First-principles data

- B1 Cs1 F16 Mg6 (space group C2/m, #12): r2SCAN percentage of total facet area from the dominant form in the equilibrium morphology 80 %, flatness of the minimum-surface-energy crystal shape 6.39, elongation of the Wulff polyhedron 1.35, formation energy E_f of 5 nm NPs -3.621 eV/atom